Calculated properties

half-Heusler TiNiGe (No. 216), under 6 GPa / GW (G₀W₀@PBE) / computed bandgap: 1.00 eV
Ti4W3IrSi8 (No. 6), +1% uniaxial deformation along [010] / r2SCAN meta-GGA / computed bandgap: 0.00 eV